{"formula": "VBr2Cl", "sg": "Ama2", "xc": "r2SCAN+rVV10", "unit-cell volume [Å³]": 422.8, "number of formula units Z": 4, "volume per atom [Å³]": 26.42}
{"formula": "NaEu2InS4", "sg": "I-42m", "xc": "r2SCAN+rVV10", "unit cell volume [Å³]": 355.8, "number of atoms in the cell": 16}